At the HSE06 level, Cs2F6GaLi (P-3m1, trigonal) shows an electronic part of the relative permittivity (ε_el) of 2.13, a refractive index of 1.46, a linear birefringence of 0.005, a sub-bandgap reflectance of 0.035 and a clamped-ion polarisability of 11.1 Å³ per formula unit.

According to RPBE, scheelite-type barium molybdate(VI) has an electronic part of the relative permittivity (ε_el) of 3.32.

At the r2SCAN level, Ca3CdO4 (R-3m) shows an electronic part of the relative permittivity (ε_el) of 3.87, a lowest Γ-point optical vibrational wavenumber of 95 cm-1 and a frequency of the highest optical mode at the Γ point (LO–TO splitting included) of 559 cm-1.

At the r2SCAN level, Ba2BiDyO6 (Fm-3m, cubic) (remark: has imaginary modes) shows an electronic part of the relative permittivity (ε_el) of 4.37, a refractive index of 2.09, a linear birefringence of 0.000, a sub-bandgap reflectance of 0.125, a clamped-ion polarisability of 20.1 Å³ per formula unit and an ω_LO,max of 672 cm-1.